Computed values

## monoclinic TlTb4Te3 (P2/c, monoclinic), U: 5, valence: 3
r2SCAN+U, with Tb³⁺ and U = 5 eV results
band gap calculated using r²SCAN+U with explicit 4f electrons: 0.00 eV